When La2AuZn3 in Fmmm is calculated with r2SCAN, the interband contribution to ε_2 at 0.5 eV is 83, the interband contribution to ε_2 at 0.75 eV is 48, the interband contribution to ε_2 at 1 eV is 38, the interband contribution to ε_2 at 1.25 eV is 32, the interband contribution to ε_2 at 1.5 eV is 26 and the interband contribution to ε_2 at 2 eV is 13.
When ZrMoMn in Imma is calculated with r2SCAN, the ρ_calc is 7.91 g/cc, the energy relative to competing phases is 41 meV/atom, the cohesive energy of the solid is 4.96 eV atom⁻¹ and the D(E_F) is 0.69 per eV per atom.
When interstitial H in K2SnP2 in Ibam is calculated with the study of a defect in DD-RSH-CAM (with r2SCAN+rVV10's lattice and size correction), the DD-RSH-CAM acceptor transition level of the defect relative to the valence band maximum is 1.83 eV, the DD-RSH-CAM energy separation between the deepest defect level and the nearer of the VBM and CBM is 0.90 eV, the interstitial H donor level below the CBM (DD-RSH-CAM) is 0.90 eV and the H⁺ interstitial formation energy for E_F at the top of the valence band (DD-RSH-CAM, chemical potential set by H2 gas) is -0.34 eV.
We ran r2SCAN on Ca2Mg4NiS7 in R-3m and found that its G is 51 GPa and its E is 125 GPa.
When a film of P31c Si3N4 (10-10) on Fd-3m C (110) is calculated with r2SCAN+rVV10 with HSE06 band edges, the E_v(Si3N4) - E_v(C) is -0.487 eV and the E_c(Si3N4) - E_c(C) is 0.352 eV. In experiments on the interface of C with Si3N4, the valence band offset is 2.7 eV (C's edge is the higher, film, C is epitaxial graphene on 6H-SiC, XPS).
We ran r2SCAN on the (112) face of Sr2Au4Ge3Si in P-4m2 (AuGe termination above Sr2Au2GeSi) and found that its specific surface energy is 0.7 J/m².
When Sr2Bi4Sb in Fmmm is calculated with r2SCAN+rVV10, the resistivity–mean free path product along the worst axis is 20.6 ×10⁻¹⁶ Ω m².
We ran r2SCAN+rVV10 on PtTe in P42/mmc and found that its color coordinate L* is 76, its a* value is -2, its CIELAB b* is 0.00 and its CIELAB chroma is 2.
We ran G0W0@r2SCAN on YHSe in P-6m2 (start: r²SCAN) and found that its minimum over k of E_c(k) − E_v(k) in r2SCAN-based G0W0 is 3.25 eV and its E_g,dir − E_g (G0W0 on r2SCAN) is 0.51 eV.
We ran r2SCAN+U on V4O9 in Pnma and found that its unscreened plasma energy of the conduction electrons is 1.31 eV, its smallest principal value of unscreened ħω_p is 0.05 eV, its ħω of the lowest plasmon is 0.91 eV, its transparency window width above the plasmon energy is 0.36 eV, its solar absorptance of an opaque sample is 79 % and its luminous transmittance of a 10 nm thick film is 79 %.
When R-3c AlF3 (0001) with a P63/mmc Ta3AlC2 (0001) overlayer is calculated with r2SCAN+rVV10, the minimum distance across the interface d_min is 1.79 Å and the interface dipole barrier is -1.94 eV.
When Hf3SiO8 in I-42m is calculated with r2SCAN, the ρ_calc is 9.10 g/cc, the energy relative to competing phases is 60 meV/atom and the cohesive energy of the solid is 7.46 eV atom⁻¹.
When MgCd3Sb4 in Pc is calculated with r2SCAN+rVV10, the heat of formation is -0.1 eV atom⁻¹.
When a neutral indium vacancy (V(In)) (site 3 of 4) in Ba2In5Al3 in P-4m2 (30-atom cell) is calculated with r2SCAN, the avg. 1NN radial relaxation around the defect (+ outward, − inward) is -0.086 Å and the max. displacement of host atoms is 0.113 Å.
When the (0001) surface of CaYIO6 in P-31c is calculated with r2SCAN, the surface ionization energy is 6.8 eV.
We ran r2SCAN+rVV10 on amorphous As18Ge15Se67 (remark: a learned potential made the glass; this method failed its lab check; its conductivities tend to be low) and found that its κ at 300 K in the Allen-Feldman model is 0.141 W/(m K) and its thermal diffusivity a (T = 300 K) is 0.108 mm²/s.
When Ca2Ni3CuSi4 in P-4m2 is calculated with r2SCAN, the absorption cross section per unit volume of a small sphere in water from 400 to 700 nm is 29 μm²/μm³ and the absorption cross section per unit volume of a small sphere in water from 700 to 1350 nm is 5.2 μm²/μm³.
We ran HSE06 on InGa6P7 in R3m (+2% biaxial strain in the (0001) plane, other dimensions held) and found that its theoretical E_g is 1.8 eV.
We ran r2SCAN+U on Ba3NiRu2O9 in P63/mmc and found that its 11 component of the elastic stiffness tensor in Voigt notation is 212 GPa, its 12 component of the elastic stiffness tensor in Voigt notation is 80.8 GPa, its 13 component of the elastic stiffness tensor in Voigt notation is 71.8 GPa, its 33 component of the elastic stiffness tensor in Voigt notation is 226 GPa and its 44 component of the elastic stiffness tensor in Voigt notation is 47.8 GPa.
When SiSe2 in Ibam is calculated with HSE06, the theoretical E_g is 3.2 eV. Measurements on SiSe2 (phase not stated) find a band gap of 2.4 eV.
We ran BEEF-vdW on RbNaBr2 in R-3m and found that its lowest zone-centre optic mode frequency (negative when imaginary) is 63.78 1/cm.
When Fe2Pd8Cu in C2/m is calculated with r2SCAN+SOC, the MAE/V is 0.67 MJ/m³, the MCA energy is 0.33 meV per magnetic atom, the magnetocrystalline anisotropy field μ₀H_A is 2.5 T, the magnetic hardness parameter κ is 1.38, the theoretical (BH)_max is 87 kJ/m³ and the total spin magnetisation (μ₀M_spin) is 0.66 T.
When Sn2SiSe4 in P21/c is calculated with r2SCAN+SOC, the VB spin splitting is 0.00 meV, the valence-band linear Rashba/Dresselhaus spin-splitting coefficient is 0.00 eV Å, the magnitude of the conduction-band spin splitting is 0.00 meV and the spin-splitting parameter α of the conduction band is 0.00 eV Å.
When CrMn2Pt in P4/mmm is calculated with r2SCAN, the G is 81.3 GPa, the E is 202 GPa, the Poisson ratio is 0.24, the ρ_calc is 10.3 g/cc, the bulk modulus of elasticity is 129 GPa and the universal anisotropic index is 0.84.
We ran r2SCAN+D3(BJ) on Sb4SSe3Te2 in R3m (-2% biaxial strain in the (0001) plane) and found that its hole effective mass (harmonic mean over directions) is 0.647 m_0, its strain-induced change in total energy is 6.896 meV/atom and its mean in-plane normal stress in the tension-positive convention is -1.973 GPa.
When RbPbMnBr5 in C2/c is calculated with r2SCAN+U+rVV10, the spacing between the uppermost valence band and the next one of like spin is 0.24 eV.
When ScCuP2 in Fmm2 is calculated with r2SCAN, the color coordinate L* is 76, the a* value is -1, the CIELAB b* is 0.00 and the CIELAB chroma is 1.
We ran r2SCAN+U on CoGe2F6 in C2/c and found that its magnitude of the Ge quadrupole coupling constant is 88.6 MHz and its highest Ge NQR frequency is 14.3 MHz.
When CuB2SiO6 in R-3 is calculated with PBEsol+DMFT, the largest lasting magnetic moment of any d shell in the paramagnetic regime is 0.932 Bohr magnetons and the largest equal-time local magnetic moment of any d shell is 0.967 Bohr magnetons.
When FrMnFeF6 in Imma is calculated with r2SCAN+U, the atomic volume is 17 Å³/atom.
We ran r2SCAN on BaTe3O7 in P21/c and found that its energy above the ground-state hull is 0.0 meV/atom, its cohesive energy of the solid is 4.17 eV atom⁻¹, its ρ_calc is 5.73 g/cc and its formation energy with SOC is -1.547 eV atom⁻¹.
We ran PET-OMAD-S (machine-learned potential) on SrAg2GaZn in Imm2 (remark: doubtful: it relaxed to a cell whose proportions differ from the given one's by over 8%; without LO-TO splitting) and found that its highest phonon wavenumber at q = 0 (without LO–TO splitting) is 192 1/cm.